Simulation summary

Within r²SCAN, orthorhombic Co2CuGe2 (Pmma) is found to have a maximum local magnetic moment of 0.76 μ_B, a magnetization of 0.16 T, a Fermi-level spin polarization magnitude of 0.00 % and a lowest energy among non-FM spin configurations, referenced to FM of 8.1 meV per magnetic atom.

Within r²SCAN, SrSnNbN3 (P-3m1) (remark: the magnetic order is undecided) is found to have a maximum local magnetic moment of 0.06 μ_B, a magnetization of 0.01 T and a Fermi-level spin polarization magnitude of 37 %.

Within r²SCAN, Sr4CoPd3 (Amm2) is found to have a maximum local magnetic moment of 1.91 μ_B, a magnetization of 0.10 T, a Fermi-level spin polarization magnitude of 11 % and a lowest energy among non-FM spin configurations, referenced to FM of 16 meV per magnetic atom.

CsCu6O8 (Immm) was studied in r²SCAN (remark: the magnetic order is undecided), where its maximum local magnetic moment equals 0.44 μ_B, its magnetization equals 0.00 T, its Fermi-level spin polarization magnitude equals 0.00 % and its lowest energy among non-FM spin configurations, referenced to FM equals 0.0 meV per magnetic atom.

Within r²SCAN, monoclinic NaCr2Te4 (P2/m) (remark: the magnetic order is undecided) is found to have a maximum local magnetic moment of 3.10 μ_B, a magnetization of 0.32 T, a Fermi-level spin polarization magnitude of 42 % and a lowest energy among non-FM spin configurations, referenced to FM of 1 meV per magnetic atom.

Within HSE, NaGdNiWO6 (P21) is found to have a maximum local magnetic moment of 6.87 μ_B, a magnetization of 0.00 T and a lowest energy among non-FM spin configurations, referenced to FM of -3 meV per magnetic atom.

hexagonal Zr5In3 (P63/mcm) was studied in r²SCAN, where its maximum local magnetic moment equals 0.31 μ_B, its magnetization equals 0.00 T, its Fermi-level spin polarization magnitude equals 0.00 % and its lowest energy among non-FM spin configurations, referenced to FM equals -13 meV per magnetic atom.

Within r²SCAN, tetragonal Mn5FeCo4 (P4/mmm) (remark: the magnetic order is undecided) is found to have a maximum local magnetic moment of 3.22 μ_B, a magnetization of 1.78 T, a Fermi-level spin polarization magnitude of 65 % and a lowest energy among non-FM spin configurations, referenced to FM of -1 meV per magnetic atom.